{"formula": "half-Heusler SnCoV", "case": "temperature: 300, bands: hse06, carriers: holes, doping: 19", "xc": "AMSET without the carriers' screening of phonons (r²SCAN's bands fitted to HSE06's, with spin-orbit coupling)", "μ_h (AMSET, 300 K) [cm2/V·s]": 33, "AMSET-calculated p-type mobility at 300 K along the axis with the second-highest mobility [cm2/V·s]": 33, "ratio of POP to total scattering rate for holes in the pristine crystal at T = 300 K [%]": 64, "polar optical phonon scattering rate of holes in the pure crystal at 300 K [per ps]": 21.6, "hole mobility at p = 10¹⁹ cm⁻³ and 300 K (AMSET) [cm2/V·s]": 29, "AMSET-predicted p-type electrical conductivity at a carrier density of 10¹⁹ cm⁻³ and T = 300 K [S/cm]": 47}